## FrCmTe2 (R-3m)
r2SCAN+rVV10 results
hull distance: 0.0 meV per atom
mass per unit volume: 7.32 g cm⁻³
net magnetic moment: 0.00 μB per formula unit
formation enthalpy with spin-orbit coupling: -1.523 eV per atom

## Ba2ThO4 (Pbam)
r2SCAN results
hull distance: 0.0 meV per atom
cohesive energy per atom: 6.45 eV per atom
mass per unit volume: 7.01 g cm⁻³
formation enthalpy with spin-orbit coupling: -3.400 eV per atom

## KAcW2O8 (C2/m)
r2SCAN results
hull distance: 0.0 meV per atom
cohesive energy per atom: 6.37 eV per atom
mass per unit volume: 6.99 g cm⁻³
formation enthalpy with spin-orbit coupling: -2.771 eV per atom

## Ag2RhBa6 (P2_1/c)
r2SCAN results
hull distance: 5 meV per atom
cohesive energy per atom: 2.82 eV per atom
mass per unit volume: 4.71 g cm⁻³

## Sr4Te2SeS (P2/m)
r2SCAN+rVV10 results
hull distance: 32 meV per atom
cohesive energy per atom: 4.53 eV per atom
mass per unit volume: 4.55 g cm⁻³
formation enthalpy with spin-orbit coupling: -2.202 eV per atom

## cubic perchlorate of potash
r2SCAN results
hull distance: 86 meV per atom
cohesive energy per atom: 2.93 eV per atom
mass per unit volume: 2.22 g cm⁻³
experiment: density 2.177 g/cm³ (cubic, 613 K, X-ray density, X-ray powder diffraction)

## Sn3As4 (P-43m)
r2SCAN+rVV10 results
hull distance: 14 meV per atom
cohesive energy per atom: 3.30 eV per atom
mass per unit volume: 5.65 g cm⁻³
formation enthalpy with spin-orbit coupling: -0.068 eV per atom

## PuNa2CsF6 (R3)
r2SCAN results
hull distance: 66 meV per atom
cohesive energy per atom: 4.51 eV per atom
mass per unit volume: 5.14 g cm⁻³
formation enthalpy with spin-orbit coupling: -3.368 eV per atom

## MnHBr4 (P-1)
r2SCAN+U+rVV10 results
hull distance: 62 meV per atom
mass per unit volume: 4.12 g cm⁻³

## C14H18Cl2N2PdS2 (P2_1/c)
r2SCAN+rVV10 results
hull distance: 181 meV per atom
cohesive energy per atom: 4.58 eV per atom
mass per unit volume: 1.83 g cm⁻³

## vanadium(IV) oxyfluoride (C2)
r2SCAN+U results
hull distance: 21 meV per atom
mass per unit volume: 3.49 g cm⁻³
experiment: VOF2 (phase not stated): density 3.396 g/cm³ (293 K, pycnometry)

## VCrLaCaO6 (Pc)
r2SCAN+U results
hull distance: 11 meV per atom
mass per unit volume: 5.55 g cm⁻³